Simulation summary

We ran r2SCAN+rVV10 on AcHI in R3̄m, no. 166 and found that its interband threshold energy Eib is 0.37 eV, its solar absorptance of an opaque sample is 71 %, its visible light transmittance of a 10 nm film is 51 %, its spectral width of the hyperbolic regime is 0.00 eV and its average interband ε₂ between 800 and 2500 nm is 4.2.
We ran DFT-r2SCAN on IrRhP₆ in C2/m, no. 12 and found that its interband threshold energy Eib is 1.60 eV, its solar absorptance of an opaque sample is 61 %, its visible light transmittance of a 10 nm film is 40 %, its spectral width of the hyperbolic regime is 0.00 eV and its average interband ε₂ between 800 and 2500 nm is 0.43.